Computed values

r2SCAN meta-GGA run on SnCoHf (#216) finished: unit cell volume = 227.4 Å³, number of atoms in the cell = 12